[DFT (PBEsol)] Ir10MoTa (C2/m, #12) (remark: without LO-TO splitting): top optical phonon = 221 cm-1